* Pd2Cu11Zn7 [P4/mmm], pair: Cu Zn: a learned potential ML-potential energy change for the most favourable interchange of two atoms (ML-relaxed cells, not DFT-relaxed) -0.14 eV, E(lowest other ordering) − E(crystal) from an ML potential (ML-relaxed cells without DFT relaxation, smallest cells only unless clearly negative in another) -7 meV atom⁻¹